First-principles data

With r2SCAN+rVV10, we obtain for WSc₂MgTe₆ [P1̄, no. 2] a conventional cell volume of 1118 Å³ and a number of atoms in the cell of 40.